| Compound | Symmetry | Theory | Ta–neighbour distance averaged over the 14 closest atoms [Å] |
|---|---|---|---|
| Mn₂V₃TaTi₄ | Amm2 | DFT-PBEsol | 2.835 |